Calculated properties

## Mg₂FeTaO₆ [No. 146], at 600 kelvin
r²SCAN+U results
third-order anharmonic force in classically sampled thermal configurations as a percent of the harmonic force: 21
four-phonon percentage of the total scattering rate of heat-carrying phonons: 8
wave-like tunneling share of κL in percent: 16